Crystal  Symmetry  Method  States at the Fermi level per eV per atom of its element (Rh 4d)  States at the Fermi level per eV per atom of its element (Bi 6s)  States at the Fermi level per eV per atom of its element (Bi 6p)
RhBi2  C2/m  r²SCAN+rVV10  0.49  0.036  0.45